Calculated properties

Crystal; Symmetry; Case; expt.; Functional; Result
Fe2LaSiP; I4mm, tetragonal; -; -; PBEsol+DMFT; electronic specific heat coefficient 9.255 mJ/(mol K²)
Be17Zr2; R-3m, rhombohedral; -; density 3.1 g/cm³; r2SCAN meta-GGA; "ΔE_hull 0.0 meV/atom; E_coh per atom 4.25 eV/atom; electronic density of states at the Fermi level N(EF) 0.16 per eV per atom; band-structure Sommerfeld coefficient γ_band 7.4 mJ/(mol K²); density 3.12 g/cm³"
AgIn2PSe2; I-4m2; element: Ag; -; a learned potential, harmonic, at constant volume, on a structure that the potential relaxed and DFT didn't; MLIP harmonic CV(298 K) 140.4 J/(mol K)
VAlO3; P-1, triclinic; -; -; r2SCAN+U; "S_vib(50 K) 1.0 J/(mol K); S_vib(100 K) 8.0 J/(mol K); S_vib(200 K) 35.5 J/(mol K); S_vib(298 K) 65.0 J/(mol K); S_vib(600 K) 136.5 J/(mol K); S_vib(1000 K) 196.0 J/(mol K)"
chalcopyrite silver gallium selenide (AgGaSe2); I-42d, tetragonal; element: Se; -; a learned potential, harmonic, at constant volume, without any electrons' part, on a structure that the potential relaxed and DFT didn't; MLIP harmonic CV(298 K) 94.8 J/(mol K)
NiSi2P3; Imm2, orthorhombic; -; -; r2SCAN meta-GGA; "ΔE_hull 5 meV/atom; E_coh per atom 4.34 eV/atom; electronic density of states at the Fermi level N(EF) 0.20 per eV per atom; band-structure Sommerfeld coefficient γ_band 2.88 mJ/(mol K²); density 3.35 g/cm³"
MgGa2Te2Se2; P1; -; -; r2SCAN+rVV10; "S_vib(50 K) 42.0 J/(mol K); S_vib(100 K) 104.3 J/(mol K); S_vib(200 K) 200.2 J/(mol K); S_vib(298 K) 263.9 J/(mol K); S_vib(600 K) 382.2 J/(mol K); S_vib(1000 K) 471.1 J/(mol K)"
Rh2Ni5Cr5; C2/m, monoclinic; -; -; r2SCAN meta-GGA; "ΔE_hull 69 meV/atom; E_coh per atom 4.28 eV/atom; electronic density of states at the Fermi level N(EF) 1.13 per eV per atom; band-structure Sommerfeld coefficient γ_band 32.0 mJ/(mol K²); density 8.67 g/cm³"
CuRu2; P6_3/mmc, hexagonal; -; -; PBEsol+DMFT; electronic specific heat coefficient 10.032 mJ/(mol K²)
V4Mo3Fe; P4/mmm; -; -; r2SCAN meta-GGA; "ΔE_hull 23 meV/atom; E_coh per atom 5.13 eV/atom; electronic density of states at the Fermi level N(EF) 0.59 per eV per atom; band-structure Sommerfeld coefficient γ_band 11.12 mJ/(mol K²); density 8.15 g/cm³"
In6YSr5; Immm, orthorhombic; -; -; r2SCAN meta-GGA; "ΔE_hull 22 meV/atom; E_coh per atom 2.84 eV/atom; electronic density of states at the Fermi level N(EF) 0.46 per eV per atom; band-structure Sommerfeld coefficient γ_band 13.2 mJ/(mol K²); density 5.26 g/cm³"
AlZn2Ir2NiHf3; Amm2, orthorhombic; -; -; r2SCAN meta-GGA; "ΔE_hull 38 meV/atom; E_coh per atom 5.68 eV/atom; electronic density of states at the Fermi level N(EF) 0.53 per eV per atom; band-structure Sommerfeld coefficient γ_band 11.16 mJ/(mol K²); density 12.94 g/cm³; formation energy per atom including spin-orbit coupling -0.739 eV/atom"